[EAM (force field)] Ta2Pt in I4/mcm, no. 140: G_VRH = 59.59 GPa, VRH Young's modulus = 162.2 GPa, c11 = 270.6 GPa, c12 = 195.5 GPa, c13 = 146.8 GPa, c33 = 248.5 GPa
[r2SCAN] argyrodite Cu7PS6 in P2_13, no. 198: average QTAIM charge of Cu = 0.48 e, average QTAIM charge of P = 1.40 e, average QTAIM charge of S = -0.80 e
[r2SCAN] La2FeZnC in P4/mmm, no. 123: ρλ product along the least favorable axis = 38.4 ×10⁻¹⁶ Ω m²
[strained cells' levels (r2SCAN, without spin-orbit coupling)] beta-Zr2N2S: deformation potential constant for holes = 0.8 eV
[r2SCAN] HfFeIrSn in F-43m: Hf 5d PDOS per atom integrated over occupied states = 3.1, band center ε_5d − E_F of occupied Hf states = -3.02 eV, Fe 3d PDOS per atom integrated over occupied states = 7.0, band center ε_3d − E_F of occupied Fe states = -1.71 eV, Ir 5d PDOS per atom integrated over occupied states = 8.1, band center ε_5d − E_F of occupied Ir states = -3.30 eV
[r2SCAN with spin–orbit coupling] FePd3Au in C2/c, no. 15: orbital magnetic moment of gold with spins along [1 0 0.87] = 0.024 μB, μ_orb of Au (spins ∥ b) = 0.023 μB
[r2SCAN] BaBiPO6 in P312, no. 149: calculated smallest direct gap = 2.062 eV
[r2SCAN+D3(BJ)] HRhS2 in Pmn2_1, no. 31: V/N = 16 Å³ per atom
[r2SCAN] FeCo2Pt5 in Pbam, no. 55: ρλ product along the least favorable axis = 17.6 ×10⁻¹⁶ Ω m², spin polarization of the current = 48 %
[HSE06] SrZn2(AsO4)2 in P2_1/c, no. 14, interstitial H atom: (+1/-1) transition level above the valence band = 3.65 eV, (+1/-1) transition level below the conduction band = 1.42 eV
[PET-MAD-S 1.6 (machine-learned potential)] MgAg2SnSe4 in I-4, no. 82: V/N = 27 Å³ per atom
[r2SCAN] BaZn2GaAl in I4mm, no. 107: wavelength of the dip in reflectivity = 720 nm, reflectance at the local minimum of the reflection spectrum = 46 %
[r2SCAN] BaRuGa2Al in P4/mmm: ħω_p (intraband, unscreened) = 2.94 eV, lowest of the three principal unscreened plasma energies = 2.89 eV, lowest volume plasmon energy E_p = 12.48 eV, solar absorptance of an opaque sample = 59 %, luminous transmittance of a 10 nm thick film = 27 %, bandwidth of hyperbolic dispersion = 0.00 eV
[r2SCAN] LaSi2 (lanthanum disilicide) in C2/m, no. 12: ħω_p (intraband, unscreened) = 2.53 eV, lowest of the three principal unscreened plasma energies = 2.15 eV, lowest volume plasmon energy E_p = 14.07 eV, solar absorptance of an opaque sample = 47 %, luminous transmittance of a 10 nm thick film = 29 %, bandwidth of hyperbolic dispersion = 0.00 eV
[r2SCAN] TaNbMn2 in P4/mmm, no. 123: plasma frequency along the a axis = 4.9 eV, c-axis plasma frequency = 4.9 eV
[r2SCAN] Nb3VC2Si2 in Pm, no. 6: electronic DOS in a window of about ±0.2 eV centered on the Fermi energy = 0.486 states/eV per atom